1. CuHgFeS3 (C2): HSE06 calculated bandgap energy 1.26 eV
2. AlSr₂Si (P2₁/m): r2SCAN mean imaginary dielectric constant ε₂ due to interband transitions at wavelengths of 800 to 2500 nm 9.3
3. cubic Mg₂Ge (110) with a L12 NbIr₃ (110) overlayer: r²SCAN+rVV10 minimum atom–atom distance between film and substrate 2.50 Å, interface dipole Δ 0.62 eV
4. B2TeO6 (P-1): r²SCAN+rVV10 shear modulus G 42 GPa, elastic modulus (E) 100 GPa
5. Zn₄Rh₅V (P4/mmm): r2SCAN absorption cross section per unit volume of a small sphere in water from 400 to 700 nm 14 μm²/μm³, absorption cross section per unit volume of a small sphere in water from 700 to 1350 nm 5.4 μm²/μm³
6. RhCuSe₄ (C2/m): r2SCAN average QTAIM atomic volume of Cu 13.1 Å3, average QTAIM atomic volume of Rh 15.5 Å3, average QTAIM atomic volume of Se 22.4 Å3
7. Ba10Bi7Sb3O30 (P-1): r2SCAN calculated bandgap energy 0.99 eV
8. Bi₂GaNaRb₂ (Ibam): r²SCAN shifted to the HSE06 gap + SOC calculated E_onset − Eg 0.00 eV, direct absorption onset at α = 10 μm⁻¹ 1.22 eV, α_direct at λ = 589 nm 21 per μm, ideal solar cell efficiency for a 0.5 μm thick absorber with direct absorption only 2.9 %